Calculations on Al3PAs2 in No. 156 with MACE-MPA-0 (machine-learned potential) yield a unit cell volume of 269.0 Å³ and a number of atoms in the cell of 12.
Calculations on GaAlBN3 in P3m1 with PET-OMat-S (machine-learned potential) yield a unit cell volume (12 atoms) of 113.8 Å³.
With r2SCAN+rVV10, we obtain for C12H15IO6 in No. 4 a unit cell volume of 608.6 Å³ and a number of atoms in the cell of 68.
With HSE06 hybrid DFT, we obtain for AlGa2N3 in No. 36 a unit cell volume (24 atoms) of 264.7 Å³.